DFT (r2SCAN) run on Ca2AgSn2 [P4/mbm] finished: colour CIELAB (L*) = 79, colour CIELAB (a*) = 0.00, colour CIELAB (b*) = 12, colour CIELAB (C*) = 12